Calculated properties

* Cd3 Mg2 S6 Zn1 [P2/m]: DFT (r2SCAN) conventional cell volume (12 atoms) 230.7 Å³, volume per atom 19.23 Å³
* K2 La1 Nb2 O7 [I4/mmm]: DFT (r2SCAN) unit cell volume (24 atoms) 347.8 Å³, volume per atom 14.49 Å³